Formula & Space group & Method & Result \\
\hline
Ba2ScBiO6 & R-3 & MACE-MPA-0 (machine-learned potential) & cell volume V (hexagonal axes, 30 atoms) 458.8 Å³ \\
Rb$_2$Se$_5$ & P2$_1$2$_1$2$_1$, no. 19 & PET-OMat-S (machine-learned potential) & volume of the conventional unit cell (Z = 4) 1020 Å³ \\
alpha-GeS & - & PET-MAD (a learned potential that was trained on r2SCAN), at its own relaxed structure and not DFT's & unit cell volume 175.8 Å³; number of formula units Z 4; volume per atom 21.97 Å³ \\
SnZrO3 & P4mm & DFT (PBE) & unit-cell volume 73.84 Å³; number of formula units Z 1 \\
LaPt$_2$Zn$_2$ & P4/mmm, no. 123 & hybrid DFT (HSE06) & unit cell volume (Z = 1) 98.68 Å³ \\
HgSn$_3$S$_2$Te$_2$ & Cm, no. 8 & HISS & cell volume 496.8 Å³; number of atoms in the cell 16 \\
Mg3As2 & Pn-3m & DFT (r2SCAN) & unit-cell volume (10 atoms) 234.1 Å³; volume per atom 23.41 Å³ \\
YMn9Si4 & I4/mcm & DFT (r2SCAN) & unit cell volume 783.4 Å³; number of atoms in the cell 56 \\
CsSc$_4$N$_2$Te$_3$ & P4/mmm, no. 123 & DFT (r2SCAN) & cell volume V 246.5 Å³; number of atoms in the cell 10; volume per atom 24.65 Å³ \\
Ce$_6$Fe$_2$Ga & C2/m, no. 12 & DFT (r2SCAN) & unit cell volume (18 atoms) 417.6 Å³ \\
Lu$_2$CCl$_2$ & R$\bar{3}$m, no. 166 & DFT-LDA & unit cell volume (hexagonal axes, Z = 3) 285.4 Å³; volume per atom 19.03 Å³ \\
TaVS$_5$ & P2$_1$/m, no. 11 & DFT (r2SCAN) & unit-cell volume 382.8 Å³; number of formula units Z 2 \\
RaSe & Cmcm, no. 63 & r2SCAN+rVV10 & unit cell volume 289.0 Å³; number of formula units Z 4 \\
MoTi3V2N6 & Pmm2 & MACE-MPA-0 (machine-learned potential) & conventional cell volume 112.2 Å³; number of atoms in the cell 12 \\
AgGePS & R3m & DFT (r2SCAN) & conventional cell volume (hexagonal axes) 256.8 Å³; number of formula units Z 3 \\
ScGa$_2$N$_3$ & Immm, no. 71 & LAK & unit cell volume (12 atoms) 124.5 Å³; volume per atom 10.38 Å³ \\
Y2AuPd & Fm-3m & DFT (r2SCAN) & volume of the unit cell 356.2 Å³; number of formula units Z 4 \\
CuAlTe$_2$ & R3m, no. 160 & r2SCAN+rVV10 & volume of the unit cell (hexagonal axes) 314.4 Å³; number of formula units Z 3 \\
ordered MoSe$_{0.25}$Te$_{1.75}$ & P3m1, no. 156 & rev-vdW-DF2 & unit-cell volume (12 atoms) 296.4 Å³ \\
Ta4AlC2As & P-6m2 & DFT (PBEsol) & volume of the conventional unit cell 112.5 Å³; number of atoms in the cell 8; volume per atom 14.07 Å³ \\
Ta$_2$W$_2$Cu & I4/mmm, no. 139 & hybrid DFT (HSE06) & conventional cell volume (Z = 2) 159.9 Å³ \\
AlHfVO6 & P312 & DFT (r2SCAN) & volume of the unit cell 91.08 Å³; number of atoms in the cell 9 \\
ordered In$_{0.5}$Al$_{0.5}$ScO$_3$ & R3, no. 146 & DFT (PBE) & unit-cell volume (hexagonal axes, 30 atoms) 342.6 Å³ \\
WNb$_2$VC$_4$ & Pmm2, no. 25 & DFT (PBEsol) & conventional cell volume (Z = 1) 84.14 Å³ \\